Within r2SCAN with HSE06's shift, glassy SiO₂–B₂O₃ (78.8 mol% SiO₂, 21.2 mol% B₂O₃) (remark: a learned potential made the glass) is found to have a theoretical Tauc band gap of 8.218 eV and a n (λ = 633 nm) of 1.453.
Within r2SCAN with HSE06's shift, glassy Ge₁₈As₄₀Se₄₂ (at.%) (remark: a learned potential made the glass; this method failed a lab check: Tauc gap, between like materials) is found to have a theoretical Tauc band gap of 1.255 eV.
glassy In₂O₃–ZnO–WO₃ (42.9 mol% In₂O₃, 35.7 mol% ZnO, 21.4 mol% WO₃) was studied in r2SCAN with HSE06's shift (remark: a learned potential made the glass), where its theoretical Tauc band gap equals 2.948 eV and its n (λ = 633 nm) equals 2.110.
amorphous Si26As21Se53 was studied in r2SCAN with HSE06's shift (remark: a learned potential made the glass; this method failed a lab check: Tauc gap, between like materials), where its theoretical Tauc band gap equals 2.061 eV.
Within r2SCAN with HSE06's shift, amorphous Si59Mg33B8 oxide (remark: a learned potential made the glass) is found to have a theoretical Tauc band gap of 6.333 eV and a n (λ = 633 nm) of 1.544.
glassy Ge₅₀Te₃₅Se₁₅ (at.%) was studied in r2SCAN with HSE06's shift (remark: a learned potential made the glass; this method failed a lab check: Tauc gap, between like materials), where its theoretical Tauc band gap equals 0.517 eV.
glassy Si₀.₈₃Zr₀.₁₇O₀.₄₄N₁.₀₄ was studied in r2SCAN with HSE06's shift (remark: a learned potential made the glass), where its theoretical Tauc band gap equals 3.513 eV and its n (λ = 633 nm) equals 2.070.
glassy Al₂O₃–SiO₂–HfO₂ (26.6 mol% Al₂O₃, 50.6 mol% SiO₂, 22.8 mol% HfO₂) was studied in r2SCAN with HSE06's shift (remark: a learned potential made the glass), where its theoretical Tauc band gap equals 6.151 eV and its n (λ = 633 nm) equals 1.673.
amorphous Al85Hf15 oxide was studied in r2SCAN with HSE06's shift (remark: a learned potential made the glass), where its theoretical Tauc band gap equals 5.966 eV and its n (λ = 633 nm) equals 1.770.
glassy SiO₂–B₂O₃–Al₂O₃–SrO (61.5 mol% SiO₂, 19.2 mol% B₂O₃, 9 mol% Al₂O₃, 10.3 mol% SrO) was studied in r2SCAN with HSE06's shift (remark: a learned potential made the glass), where its theoretical Tauc band gap equals 6.843 eV and its n (λ = 633 nm) equals 1.517.
Within r2SCAN with HSE06's shift, glassy Ge₁₃Te₆₉Se₁₈ (at.%) (remark: a learned potential made the glass; this method failed a lab check: Tauc gap, between like materials) is found to have a theoretical Tauc band gap of 0.580 eV.
glassy SiO₂–GeO₂ (70 mol% SiO₂, 30 mol% GeO₂) was studied in r2SCAN with HSE06's shift (remark: a learned potential made the glass), where its theoretical Tauc band gap equals 5.933 eV and its n (λ = 633 nm) equals 1.519.
glassy Al₂O₃–SiO₂–Y₂O₃ (40 mol% Al₂O₃, 40 mol% SiO₂, 20 mol% Y₂O₃) was studied in r2SCAN with HSE06's shift (remark: a learned potential made the glass), where its theoretical Tauc band gap equals 6.111 eV and its n (λ = 633 nm) equals 1.696.
amorphous Si89Al11 oxynitride with 82% N was studied in r2SCAN with HSE06's shift (remark: a learned potential made the glass), where its theoretical Tauc band gap equals 4.875 eV and its n (λ = 633 nm) equals 1.967.
amorphous Ge48Te34Se18 was studied in r2SCAN with HSE06's shift (remark: a learned potential made the glass; this method failed a lab check: Tauc gap, between like materials), where its theoretical Tauc band gap equals 0.492 eV.
amorphous Ta34Hf29Y24Ti13 oxide was studied in r2SCAN with HSE06's shift (remark: a learned potential made the glass), where its theoretical Tauc band gap equals 4.474 eV and its n (λ = 633 nm) equals 2.115.